Calculated properties

Task: estimate the r²SCAN result for rhombohedral CaC6.
Answer: formation energy relative to the convex hull 37 meV atom⁻¹, cohesive energy per atom 6.89 eV per atom, density of states at the Fermi level 0.20 per eV per atom, unrenormalised electronic heat capacity coefficient 3.29 mJ/(mol K²) and density ρ 2.57 g/cm3

Q: What does r2SCAN+U give for strontium nickel iridium oxide (Sr3NiIr2O9) in No. 164?
A: The formation energy relative to the convex hull is 25 meV atom⁻¹, the density of states at the Fermi level is 0.19 per eV per atom, the unrenormalised electronic heat capacity coefficient is 6.6 mJ/(mol K²), the density ρ is 7.66 g/cm3 and the formation enthalpy with spin-orbit coupling is -1.977 eV per atom.

Task: estimate the r²SCAN result for barium aluminum silicide (BaAl2Si2) in No. 63.
Answer: formation energy relative to the convex hull 64 meV atom⁻¹, cohesive energy per atom 4.02 eV per atom, density of states at the Fermi level 0.15 per eV per atom, unrenormalised electronic heat capacity coefficient 1.80 mJ/(mol K²) and density ρ 3.43 g/cm3

Q: What does r²SCAN give for CaSc5Pd6 intermetallic in No. 65?
A: The formation energy relative to the convex hull is 21 meV atom⁻¹, the cohesive energy per atom is 4.76 eV per atom, the density of states at the Fermi level is 0.57 per eV per atom, the unrenormalised electronic heat capacity coefficient is 16.1 mJ/(mol K²) and the density ρ is 6.80 g/cm3.